First-principles data

r2SCAN+rVV10 with HSE06 band edges gives W-site Re in monoclinic ordered WSe0.5S1.5 (#6) (site 1b, x/a = 0.49, y/b = 0.5, z/c = 1.0) an emission bandwidth at 300 K for hole capture by a center of charge 0 of 0.20 eV.
r2SCAN gives LaYNi2 (Pmc21) an ε′(633 nm) of -0.45 and an Im(ε) at 633 nm of 21.
r2SCAN predicts that hexagonal ordered Ba0.5Ca0.5Pd2In (#187) has a CIELAB lightness L* of 77, a color coordinate a* of -3, a b* (CIELAB color) of 10 and a metric chroma C*ab of 10.
AM05 gives a neutral missing Pb atom (next to 2 S and 4 Te) in triclinic Pb6STe5 (#2) (calculated in a cell of 24 atoms) a calculated maximum gap around the Fermi energy of 0.817 eV and a calculated occupied-unoccupied gap of 0.000 eV.